{"formula": "BaBi₂O₇B₂", "sg": "#176", "xc": "r2SCAN+rVV10", "formation energy [eV per atom]": -2.26}
{"formula": "ZnAu₂La₂", "sg": "#127", "xc": "r²SCAN", "field gradient Vzz (La) [×10²¹ V/m²]": 2.53, "quadrupole coupling size (La) [MHz]": 12.6, "highest NQR line (La) [MHz]": 2.70, "field gradient Vzz (Zn) [×10²¹ V/m²]": 2.26, "field gradient's asymmetry (Zn)": 0.00}
{"formula": "CuAsSe₂", "sg": "#62", "xc": "r2SCAN+rVV10", "mean Bader basin volume (Cu) [Å³]": 14.4, "mean Bader basin volume (As) [Å³]": 20.9, "mean Bader basin volume (Se) [Å³]": 25.8}
{"formula": "Bi₂Sc₃Te", "sg": "#12", "case": "(131) surface, top layer Bi2Sc3Te, then Bi2Sc3Te", "xc": "r2SCAN+rVV10", "tensile surface stress averaged over directions [N/m]": 1.5}
{"formula": "BaMnO2At", "sg": "Cmcm", "xc": "r2SCAN+U+rVV10 shifted to the HSE06 gap", "refractive index at 589 nm (along a)": 2.12, "refractive index at 589 nm (along b)": 2.04, "refractive index at 589 nm (along c)": 2.17}
{"formula": "orthorhombic ZnSiN2", "sg": "Pna21", "xc": "HSE06", "longest distance from N to its first shell of neighbours [Å]": 1.749}
{"formula": "SnKRbSe₂S", "sg": "#2", "xc": "r2SCAN+rVV10", "mean Bader charge (Rb) [e]": 0.82, "mean Bader charge (K) [e]": 0.82, "mean Bader charge (Sn) [e]": 1.39, "mean Bader charge (Se) [e]": -1.01, "mean Bader charge (S) [e]": -1.00}
{"formula": "ZnSr₂SbN", "sg": "#11", "case": "electron transport", "xc": "HSE06 with spin–orbit coupling", "Seebeck coefficient at 900 K (doping 1e+18 per cm³) [μV/K]": -500, "Seebeck coefficient at 900 K (doping 1e+19 per cm³) [μV/K]": -510, "Seebeck coefficient at 900 K (doping 1e+20 per cm³) [μV/K]": -315, "Seebeck coefficient at 900 K (doping 1e+21 per cm³) [μV/K]": -129}
{"formula": "trigonal Ti₂O(0001) deposited on cubic ZrO₂(110)", "xc": "r2SCAN+rVV10", "shortest distance across [Å]": 2.03, "interface dipole [eV]": 2.64}
{"formula": "Mn₂₁W₂C₆", "sg": "#225", "xc": "r²SCAN", "magnetisation [T]": 0.57, "spin polarisation at Fermi level [%]": 20}
{"formula": "GaYBa₂Te₅", "sg": "#36", "case": "300 K", "xc": "r2SCAN+rVV10", "lattice thermal conductivity [W/(m K)]": 1.4, "isotopically pure lattice thermal conductivity [W/(m K)]": 1.4, "lattice thermal conductivity in 100 nm grains [W/(m K)]": 1.1, "lattice thermal diffusivity [mm²/s]": 1.2, "isochoric heat capacity [MJ/(m³ K)]": 1.14, "heat capacity weighted anharmonic linewidth percent of frequency": 1.6}
{"formula": "tetragonal SrNb₄O₆(001) deposited on tetragonal PdSe(001)", "xc": "r2SCAN+rVV10", "shortest distance across [Å]": 2.16, "interface dipole [eV]": -3.69}